DFT results

ZrPtS2Se2 [#12] / HISS+SOC / theoretical direct band gap 1.480 eV
Sc5SeP4 [R-3m] / r2SCAN+rVV10 / density of states N(E) averaged over approximately EF ± 0.2 eV 0.213 states/eV per atom